Simulation summary

[r²SCAN] ScMn₂Ga₅ (I4/mmm, No. 139), (103) surface, outermost layer half a plane of Ga, subsurface half a plane of Sc, half a plane of Ga and Mn: moment within spheres of topmost atoms (Mn) = 3.94 μB
[r2SCAN with HSE06 band edges] B₂AsP (P-4m2, No. 115), B vacancy (remark: further charges may be stable): transition level above valence band (0/-1) = 0.86 eV, transition level below conduction band (0/-1) = 0.95 eV, transition level above valence band (-1/-2) = 1.34 eV, transition level below conduction band (-1/-2) = 0.46 eV
[r²SCAN] V2RhIr5 (Amm2): shear modulus = 191 GPa, Young's modulus = 483 GPa, Poisson ratio = 0.26, density = 17.6 g/cm³, hydrostatic bulk modulus = 338 GPa, universal anisotropy index = 0.15
[WC] Cs₃RbNa₂As₂ (P3m1, No. 156), (11-20) surface, t_film = 8.1 Å (remark: doubtful): work function = 1.33 eV
[r²SCAN] Pt₅Zn₂Si (Pbam, No. 55): states at Fermi level with spin-orbit coupling = 0.20 per eV per atom, cohesive energy with spin-orbit coupling = 4.74 eV/atom
[r²SCAN] TiTa₅W₂ (I4/mmm, No. 139): states at Fermi level with spin-orbit coupling = 1.14 per eV per atom, cohesive energy with spin-orbit coupling = 7.20 eV/atom
[r²SCAN] NbIr₃ (Pm-3m, No. 221): nearest neighbours (Nb–Ir) = 2.76 Å
[r2SCAN+D3(BJ)] Zn2Al2S2Se3 (P-3m1): lowest optical phonon at the zone centre (negative if imaginary) = -38.55 cm⁻¹
[r²SCAN] Ti2TaRh5 (Pbam): quadrupole coupling size (Ta) = 909 MHz, highest NQR line (Ta) = 194 MHz
[r²SCAN] KNpMoO₆ (P-31c, No. 163): magnetisation = 0.16 T, spin polarisation at Fermi level = 100 %
[r²SCAN] Sr₄CaFe₂O₆S₂ (P-4m2, No. 115): bulk over shear modulus = 2.24, longitudinal sound speed = 5.62 km/s, transverse sound speed = 2.97 km/s, mean sound speed = 3.32 km/s, Debye temperature = 385 K, minimum lattice thermal conductivity = 0.98 W/(m K)
[N12] Li2In2STe3 (C2), Sb substituting for Te (site 1 of 2), 1 in 12 (remark: doubtful: it includes the strain energy of another functional's geometry): substitution energy = 1.56 eV
[r2SCAN and HSE06] BaNdCuO₂(BO₃) (P4bm, No. 100): highest polar longitudinal frequency = 1329 cm-1
[GGA-PBEsol] CdGa₂O₄ (P-42m, No. 111), +1.2% biaxial strain parallel to (001): static dielectric constant = 8.2
[r²SCAN] YTiO₃F (C2/m, No. 12), evaluated at temperature T = 600 K: lattice thermal conductivity = 2.5 W/(m K), isotopically pure lattice thermal conductivity = 2.5 W/(m K), lattice thermal conductivity in 100 nm grains = 2.1 W/(m K), lattice thermal diffusivity = 0.86 mm²/s, isochoric heat capacity = 2.84 MJ/(m³ K), heat capacity weighted anharmonic linewidth percent of frequency = 7.1
[r²SCAN] Sr₂Zn₂In (Cmmm, No. 65): nearest neighbours (Zn–Zn) = 2.59 Å, nearest neighbours (Zn–In) = 3.09 Å, nearest neighbours (Sr–Zn) = 3.29 Å
[r2SCAN+rVV10] Tl₃Y₂NpS₆ (C2/m, No. 12): largest spin moment within a sphere = 3.59 μB
[r2SCAN + SOC] BeCdSi₂As₄ (I-4, No. 82), p-type conduction: highest power factor over relaxation time (300 K) = 12 ×10¹⁰ W/(m K² s), highest power factor over relaxation time (600 K) = 43 ×10¹⁰ W/(m K² s), highest power factor over relaxation time (900 K) = 75 ×10¹⁰ W/(m K² s)
[r²SCAN] Bi₂YInO₆ (Pc, No. 7): volume = 14.8 Å³/atom
[r²SCAN] Cu₂HgCl₂Br₂ (C2, No. 5): lowest optical phonon at the zone centre (negative if imaginary) = 27.78 cm⁻¹
[r2SCAN+rVV10] P63/mmc NbSe2(0001) on P63/mmc Be(10-11), fit 3: work of separation = 0.752 J/m², shortest distance across = 2.22 Å, contact potential = 0.626 eV
[r²SCAN] Ta2Nb5Mo (I4/mmm): bulk modulus = 192 GPa
[r²SCAN] arcanite (K₂SO₄): density = 2.69 g/cm³, energy above competing phases = -201 meV/atom, cohesive energy = 4.34 eV/atom [measured: density = 2.662 g/cm³ (specific gravity)]
[AM05] MgY₂Ag (P4/mmm, No. 123): density of states within about 0.2 eV of the Fermi level = 1.115 states/eV per atom, mean Fermi velocity = 2.384 10⁵ m/s